Computed values

formula  symmetry  method  net moment [μB per atom]
TiAgAu intermetallic  I4mm, No. 107  r2SCAN  0.22